Calculated properties

- NbMo2Te6 in C2/m: HSE06 (remark: doubtful: it includes the strain energy of another functional's geometry) ΔH_f -0.3 eV/atom
- Gd2OSeF2 in P63/m: r2SCAN mean Gd on-site force constant 189 N/m, mean O on-site force constant 164 N/m, mean Se on-site force constant 103 N/m, mean F on-site force constant 96 N/m
- amorphous Sn39Zn30In16Ge15 oxide: r²SCAN with HSE06's shift (remark: a learned potential made the glass) refractive index at 633 nm 2.024
- ScKS2 in P63/mmc: HSE06 theoretical lowest direct bandgap 3.70 eV, theoretical SOC-corrected band gap 2.82 eV
- iridarsenite (iridium diarsenide), bands: hse06, direction: fastest, kelvin: 300, field: 100, length: 50, mass: 0.5: ensemble Monte Carlo (on r²SCAN's valleys corrected by HSE06, with an input set by hand) (remark: with an input chosen by hand) electron drift velocity v_d at E = 100 kV/cm 0.41 10⁷ cm/s, average electron energy at 100 kV/cm 0.105 eV, mean electron velocity over the first 50 nm of travel (E = 100 kV/cm) 0.42 10⁷ cm/s, electron drift mobility in the field direction from Monte Carlo simulation 85 cm²/Vs
- Cu4Ni3Mo in P-4m2: EAM (force field) atomic volume 12 Å³ per atom
- Ga2AgNiLa in P4/nmm: r2SCAN abs(C_Q) for Ni 3.53 MHz, max. NQR freq. (Ni) 1.77 MHz, principal EFG component V_zz at the Ag site -2.56 ×10²¹ V/m², asymmetry parameter η of the Ag EFG tensor 0.00
- Pt5IrZr2 in Pbam: r2SCAN imaginary part of the interband dielectric function at 3 eV 30, imaginary part of the interband dielectric function at 5 eV 11